Sr2RhZn [P21/m]
functional: PET-OMat-S (machine-learned potential)
unit cell volume: 229.9 Å³
number of atoms in the cell: 8